Computed values

We ran r2SCAN on the Li-Cu-Sn compound Li₂CuSn (F-43m, #216) and found that its reflectivity for light of wavelength 450 nm is 24 %, its reflectivity for light of wavelength 550 nm is 20 %, its reflectivity for light of wavelength 633 nm is 83 % and its reflectivity for light of wavelength 650 nm is 85 %.

When Ag₂V₂O₇ (silver vanadium oxide) (C2/m, #12) is calculated with r2SCAN (remark: has imaginary modes), the softest phonon mode frequency (negative if unstable) is -38 cm^-1, the maximum phonon wavenumber is 968 cm^-1 and the highest zone-centre LO frequency is 965 cm^-1.

When a zirconium monovacancy (V_Zr) in La₄Zr₃O₁₂ (lanthanum zirconium oxide) (P1, #1) (1a site at (0.84, 0.7, 0.46)) is calculated with HSE06, the transition level (4+/3+) above Ev is 0.38 eV, the transition level (4+/3+) below Ec is 5.09 eV, the donor level (+/0) above Ev is 1.45 eV, the donor level (+/0) below Ec is 4.03 eV, the acceptor level (0/-) above Ev is 1.49 eV and the acceptor level (0/-) below Ec is 3.99 eV.

When a hydrogen interstitial (Hᵢ) in YVO₄ (yttrium vanadium oxide) (Cmcm, #63) (optimal growth conditions for forming the defect) is calculated with r2SCAN with HSE06 band edges, the formation energy (EF = Eg/2) is -0.03 eV.

We ran r2SCAN on the Sr-Y-Pd compound SrY₄Pd₅ (P4/mmm, #123) and found that its average Bader volume of Sr is 19.7 Å3, its average Bader volume of Y is 15.4 Å3 and its average Bader volume of Pd is 28.2 Å3.

When the Ga₀.₈₇₅Al₀.₁₂₅As/Ga₀.₈₁₂₅Al₀.₁₈₇₅As heterojunction, coherently strained to (001)-oriented GaAs is calculated with HSE06+SOC, the conduction band offset Ec(Al₀.₁₈₇₅Ga₀.₈₁₂₅As) − Ec(Al₀.₁₂₅Ga₀.₈₇₅As) is 0.0579 eV, the valence band offset Ev(Al₀.₁₂₅Ga₀.₈₇₅As) − Ev(Al₀.₁₈₇₅Ga₀.₈₁₂₅As) is 0.0370 eV, the calculated band gap Eg of Ga0.875Al0.125As is 1.44 eV and the calculated band gap Eg of Ga0.8125Al0.1875As is 1.53 eV.

When a (100)-oriented surface of Zr-Nb-Zn compound Zr₂NbZn (P4/mmm, #123) (NbZn termination above 2 Zr) is calculated with r2SCAN, the work function φ is 3.60 eV.

When NaOsCl₆ (sodium osmium chloride) (P4₂/m, #84) is calculated with r2SCAN+rVV10, the valence-band separation Ev1 − Ev2 within the VBM spin channel is 0.00 eV.

We ran r2SCAN on Na₅Ca₂AlP₄O₁₆ (Cc, #9) and found that its C44 is 35.3 GPa, its C55 is 35.0 GPa, its C66 is 30.2 GPa, its C15 is 6.3 GPa, its C25 is 12.8 GPa and its C35 is -11.8 GPa.

We ran HSE06+SOC on Cu2InAlSe4 (I-4) and found that its intrinsic electrical conductivity in the a direction divided by the relaxation time at 900 K is 0.00098 ×10¹⁸ per Ω m s and its intrinsic σ/τ along c at 900 K is 0.00088 ×10¹⁸ per Ω m s.

We ran HSE06 on a phosphorus dopant on a silicon site (P_Si) in SiC₂N₄ (Pn-3m, #224) (remark: The perfect crystal gains by a distortion that a defect or a carrier set off in another calculation, so it is probably unstable at 0 K, and these numbers are for the undistorted form) and found that its transition level (+/-) above Ev is 3.48 eV and its transition level (+/-) below Ec is 2.09 eV.

When MgSeO₃·6H₂O (R3, #146) is calculated with r2SCAN+rVV10, the mean force-constant self-term for Mg is 179 N/m, the mean force-constant self-term for H is 241 N/m, the mean force-constant self-term for Se is 562 N/m and the mean force-constant self-term for O is 432 N/m.

When a (11-20)-oriented surface of Pb₂CdSnTe₄ (lead cadmium tin telluride) (R3m, #160) (11.2 Å thick) is calculated with HISS, the calculated direct gap Eg,dir is 1.165 eV.

When Be2(BO3)(OH)·H2O (Cc) is calculated with r2SCAN+rVV10, the V/N is 8.1 Å³/atom.

When a (10-1)-oriented surface of SrCa₂SnTe₄ (strontium calcium tin telluride) (P2/m, #10) (SrCaTe₂ termination above CaSnTe₂, from the bulk band edges) is calculated with r2SCAN+rVV10, the valence band maximum below the vacuum level is 4.18 eV.

We ran r2SCAN on MgRhTe (magnesium rhodium telluride) (F-43m, #216) and found that its absorptive part of the interband relative permittivity at 3 eV is 5.3 and its absorptive part of the interband relative permittivity at 5 eV is 11.

When Sr₂ZnBiSb (strontium zinc bismuth antimonide) (Cmc2₁, #36) is calculated with r2SCAN+rVV10 shifted to the HSE06 gap, the RI (long-wavelength limit) is 3.41, the electronic contribution to the dielectric constant is 11.7, the optical constant n at 589 nm is 4.16, the long-wavelength refractive-index anisotropy is 0.086, the double refraction for 589 nm light is 0.543 and the optical absorption edge at 1 μm⁻¹ (direct transitions only) is 0.78 eV.

We ran r2SCAN on the Sc-Pd-In compound Sc₃Pd₄In₄ (Immm, #71) and found that its mean Bader effective charge QB of Sc is 1.58 e, its mean Bader effective charge QB of Pd is -1.28 e and its mean Bader effective charge QB of In is 0.09 e.

We ran r2SCAN on Ti₅Ru₆Sb (titanium ruthenium antimonide) (Immm, #71) and found that its wavelength of the dip in R(λ) is 600 nm and its R at the reflectance dip is 55 %.

When interstitial F in matlockite-type SrClF (P4/nmm) is calculated with HSE06, the transition level (+/-) above Ev is 1.95 eV and the transition level (+/-) below Ec is 5.41 eV.

When Pnma ZrGe(010) on R-3 MgPdF6(01-12) is calculated with r2SCAN+rVV10 (remark: this method failed a lab check: work of separation), the work of separation W_sep is 6.03 J/m2.

We ran PBEsol on the Mg-Pd-Ga compound MgPdGa (I4mm, #107) and found that its softest optical mode frequency at q = 0 (negative if unstable) is 142.2 cm^-1, its e-ph resistivity at 300 K (I ∥ ab) is 10.57 μΩ cm, its phonon resistivity ρph parallel to c at T = 300 K is 13.56 μΩ cm, its total EPC strength λ is 0.330 and its electronic mean free path at T = 300 K is 10.93 nm.

When the V-W compound V₂W (P-3m1, #164) is calculated with r2SCAN, the real dielectric function ε1(633 nm) is 2.2 and the imaginary part of the dielectric function at 633 nm is 25.

When CaNi₂Sb₂ (calcium nickel antimonide) (I4/mmm, #139) is calculated with r2SCAN, the optical absorption per unit volume of a small spherical particle in water between 400 and 700 nm is 20 μm²/μm³ and the optical absorption per unit volume of a small spherical particle in water between 700 and 1350 nm is 9.1 μm²/μm³.

We ran r2SCAN+rVV10 on SrTcP (strontium technetium phosphide) (P4/nmm, #129) (remark: the magnetic order is undecided) and found that its highest magnetic moment on any atom is 0.28 Bohr magnetons, its μ0M is 0.08 T, its unsigned degree of spin polarisation at EF is 0.00 % and its energetic preference for ferromagnetism over the lowest-lying alternative ordering is 3 meV per magnetic atom.

We ran r2SCAN on the Sc-Ag compound Sc₈Ag (I4/mmm, #139) and found that its bare conduction-electron plasma energy Ep is 2.16 eV, its minimum unscreened plasma energy over polarizations is 1.54 eV, its lowest plasmon frequency is 12.27 eV, its Q_LSP (−ε′/ε″) at 633 nm is 0.13, its solar energy absorption of an opaque layer is 47 % and its visible transmittance T_vis at a film thickness of 10 nm is 35 %.

We ran r2SCAN+rVV10 on Si–C glass (62 at.% Si and 38 at.% C, ρ = 2.430 g/cm³) (remark: a learned potential made the glass) and found that its amorphous limit of thermal conductivity (Cahill–Pohl) at 300 K is 1.3 W m⁻¹ K⁻¹, its high-temperature minimum thermal conductivity (Cahill model) is 1.8 W m⁻¹ K⁻¹, its vL is 8.65 km/s and its transverse sound speed cT is 5.50 km/s.

When the Tm-Pt-Sn compound TmPt₂Sn (P6₃/mmc, #194) is calculated with r2SCAN, the shear modulus G is 55.6 GPa, the modulus of elasticity is 148 GPa, the Poisson's ratio ν is 0.33, the mass per unit volume is 14.3 g/cm3, the bulk modulus under hydrostatic loading is 147 GPa and the universal anisotropic index is 0.08.

When ordered Hf₀.₅Zr₀.₅Au₂ (P4/mmm, #123) is calculated with r2SCAN, the μ0M is 0.019 T and the P(EF) is 1 %.

We ran LAK on RbNCO (R3m, #160) and found that its heat of formation is -1.13 eV atom⁻¹.

We ran r2SCAN+U on Ba₂CaCu₃O₆ (barium calcium copper oxide) (P4/mmm, #123) and found that its absolute value of the nuclear quadrupole coupling constant of calcium is 1.48 MHz and its highest nuclear quadrupole resonance frequency of calcium is 0.316 MHz.

When K2CrTe3O12 (C2/m) is calculated with HSE06, the calculated bandgap energy is 2.32 eV.